{"compound": "Mg3In2Bi", "space_group": "P4/mmm", "method": "r2SCAN", "maximum ρλ over the transport axes [×10⁻¹⁶ Ω m²]": 12.6}